DFT results

1. Mg16AuZr7O32 in P-1: r²SCAN volume 12.9 Å3/atom
2. V₃IrN in Pm3̄m, #221: PET-OMat-S (machine-learned potential) (remark: without LO-TO splitting) highest Γ-point phonon frequency 719 1/cm
3. YPd₄Au₅ in C2/m, #12: r²SCAN ΔHf -0.39 eV per atom
4. CuHg2BSe4 in I-4: r²SCAN volume 22.4 Å3/atom
5. Cu₂MoS₄ in P4̄2m, #111, self-localized electron: r2SCAN+rVV10 (remark: no self-trapped carrier was found) trapping energy 0.00 eV
6. palmierite-type Ba₃V₂O₈, point defect Sr_Ba (10-fold site), 16.7% Sr substitution: SCAN+rVV10 computed largest gap near EF 4.263 eV, computed gap between the highest occupied and lowest unoccupied levels 4.263 eV [observed: undoped Ba3V2O8 (rhombohedral, R-3m): optical gap = 4.0 eV (fundamental absorption boundary, optical absorption)]
7. MoSi₂N₄/BiI₃ van der Waals heterostructure: r2SCAN+rVV10 interlayer binding energy 13.55 meV/Å^2, interlayer spacing 3.534 angstrom, interfacial dipole -0.063 eV
8. Fe₂Co₈Ni₅Pd in Cm, #8: PBEsol volume 10.8 Å3/atom
9. Ba₂C in P4/mmm, #123: HSE06 computed band gap 0.00 eV
10. Ca2Ge2Bi in Cmmm: r2SCAN+rVV10 (remark: elastically unstable) second-order elastic constant C44 6.2 GPa, second-order elastic constant C55 32.4 GPa, second-order elastic constant C66 -5.0 GPa
11. BaCa7Cd2O10 in R-3m: HSE06 ΔHf -2.53 eV per atom
12. I4/mmm WSi₂(001) on top of Fm3̄m NaF(100), lattice match 2: r2SCAN+rVV10 (remark: this method failed a lab check: work of separation) work of separation 0.411 J/m²
13. Nb3Ru in Fm-3m: r²SCAN density of states within about 0.2 eV of the Fermi energy 0.571 states/eV per atom, average vF 5.349 10⁵ m/s, orientationally averaged unscreened plasma frequency 5.894 eV, orientation-averaged ρλ product 9.686 10⁻¹⁶ Ω m²
14. Y2ZnAl in Amm2: PET-OMAD-S (machine-learned potential) lowest ω_opt(Γ) (< 0 if imaginary) 106.1 1/cm
15. ZrTa₅ in Cmmm, #65: r²SCAN average net Bader charge per Zr atom 0.96 e, average net Bader charge per Ta atom -0.19 e
16. ReSnTeS2Se in Cm: rVV10 volume 24.9 Å3/atom
17. BaZn(CN₂)₂ in Pbca, #61: r²SCAN ΔHf -0.58 eV per atom
18. Cu₂MgSiSe₃S in Cm, #8: r²SCAN second-order elastic constant C44 37.4 GPa, second-order elastic constant C55 38.5 GPa, second-order elastic constant C66 17.5 GPa, second-order elastic constant C15 -0.4 GPa, second-order elastic constant C25 -0.5 GPa, second-order elastic constant C35 -0.9 GPa
19. LaRh2Ga9 in P6/mmm: r²SCAN resistivity–mean free path product along the worst axis 28.7 ×10⁻¹⁶ Ω m², charge-current spin polarization Pj 14 %
20. Ir₂Sn₃ in P6₃/mmc, #194: r²SCAN interband part of Im ε(ω) at a photon energy of 0.5 eV 37, interband part of Im ε(ω) at a photon energy of 0.75 eV 26, interband part of Im ε(ω) at a photon energy of 1 eV 18, interband part of Im ε(ω) at a photon energy of 1.25 eV 26, interband part of Im ε(ω) at a photon energy of 1.5 eV 21, interband part of Im ε(ω) at a photon energy of 2 eV 15
21. NdCrGe3 in P63/mmc: r²SCAN second-order elastic constant C11 181 GPa, second-order elastic constant C12 66.7 GPa, second-order elastic constant C13 33.8 GPa, second-order elastic constant C33 130 GPa, second-order elastic constant C44 44.3 GPa
22. CuTaVS₄ in Imma, #74: r²SCAN second-order elastic constant C11 164 GPa, second-order elastic constant C12 65.1 GPa, second-order elastic constant C13 69.5 GPa, second-order elastic constant C22 147 GPa, second-order elastic constant C23 79.7 GPa, second-order elastic constant C33 141 GPa
23. Tl2Zn3RuF12 in R-3m: r²SCAN closest Ru–F contact distance 1.92 angstrom, closest Zn–F contact distance 1.97 angstrom, closest Tl–F contact distance 2.83 angstrom
24. Y2NiRuZn in Imm2: r²SCAN bulk elastic modulus 101 GPa